Calculated properties

[HSE06] Cd2K2S4Sr (No. 12): lowest zone-centre optic mode frequency (negative when imaginary) = 45.50 cm-1
[r2SCAN] BaF2O5TeW (No. 14), T = 300 K: third-order force as a percentage of the second-order force for classical thermal displacements = 15, percentage contribution of four-phonon processes to the scattering of heat-carrying phonons = 14, percentage contribution of tunneling to thermal conductivity = 39
[PBEsol] CrPd3As2 (Ibam) (remark: without LO-TO splitting): ω_max(Γ) = 340 cm-1
[r2SCAN] Al2CuNb (No. 123): volume = 14.8 Å³ per atom